Simulation summary

SiC7 (space group P-43m) by DFT-PBE -> conventional cell volume 55.36 Å³, number of formula units Z 1, volume per atom 6.920 Å³